crystal & space group & system & functional & remark & result \\
\hline
KLaS₂ & R3̄m & 300 K & r2SCAN+rVV10 & - & cubic forces at classical thermal displacements percent of harmonic 21; four phonon percent of heat carrying phonons scattering 8; tunnelling percent of conductivity 2 \\
P₄Se₃ & R3m & - & rev-vdW-DF2 & - & density 3.33 g/cm³ \\
InGaZnO₄ & P2/m & vacancy–tin complex (VIn–SnGa), ordered alloy phase & DFT (r2SCAN) & Sn_Ga–v_In(-2) can rearrange into a lower defect; Sn_Ga–v_In can rearrange into a lower defect & binding energy (positive if they attract) (Sn_Ga(+1) + v_In(-3) → Sn_Ga–v_In(-2)) 0.95 eV \\
BaRuAuP & P4/nmm & - & DFT (r2SCAN) & - & field gradient Vzz (Ba) -16.2 ×10²¹ V/m²; field gradient's asymmetry (Ba) 0.00; quadrupole coupling size (Ba) 92.6 MHz; highest NQR line (Ba) 46.3 MHz; field gradient Vzz (Ru) 7.42 ×10²¹ V/m²; field gradient's asymmetry (Ru) 0.00 \\
Re(0001) (P6₃/mmc) on Co₂Si(001) (Pnma) & - & - & r2SCAN+rVV10 & - & work of separation 4.98 J/m²; shortest distance across 2.41 Å; contact potential 0.311 eV \\
SrAg6P2 & P4/mmm & - & DFT (r2SCAN) & - & interband ε2 (0.5 eV) 63; interband ε2 (0.75 eV) 37; interband ε2 (1 eV) 32; interband ε2 (1.25 eV) 23; interband ε2 (1.5 eV) 12; interband ε2 (2 eV) 11 \\
BaAuAl2 & Cmcm & - & PBEsol+SOC & - & resistivity at 300 K 29.0 μΩ cm \\
TaVO₅ & P4/n & - & r2SCAN shifted to the HSE06 gap & - & refractive index at 589 nm (across c) 2.32; refractive index at 589 nm (along c) 2.24 \\
CeIrH₃ & Cmcm & - & DFT (r2SCAN) & - & nearest neighbours (Ir–H) 1.67 Å; nearest neighbours (Ce–H) 2.43 Å \\
CuAlZrS₄ & Imma & free carriers (electrons) & r2SCAN+SOC & The undoped crystal's own electrons and holes change the coefficient by 10 μV/K or more up to 10¹⁸ per cm³ at 300 K, up to 10¹⁹ at 600 K and up to 10¹⁹ at 900 K, and the second set's often at heavier doping and lower temperature too. Those values hang on the gap, and on giving electrons and holes the same relaxation time. r2SCAN usually makes a gap too narrow. HSE06 gives these bands a gap of 0.86 eV & Seebeck coefficient at 600 K (doping 1e+18 per cm³) -92 μV/K; Seebeck coefficient at 600 K (doping 1e+19 per cm³) -181 μV/K; Seebeck coefficient at 600 K (doping 1e+20 per cm³) -103 μV/K \\
NaTaO3/La0.5Y0.5GaO3 on SrTiO3(001) & - & - & a dielectric-dependent hybrid+SOC & this method failed a lab check: barrier for electrons & electron barrier from the first layer into the second 1.622 eV \\
aragonite-type LaBO₃ & - & free carriers (electrons) & r2SCAN+SOC & The electrons are so heavy that they may hop rather than move in bands, which the calculation assumes & highest power factor over relaxation time (300 K) 5.7 ×10¹⁰ W/(m K² s); highest power factor over relaxation time (600 K) 4.9 ×10¹⁰ W/(m K² s); highest power factor over relaxation time (900 K) 4.0 ×10¹⁰ W/(m K² s) \\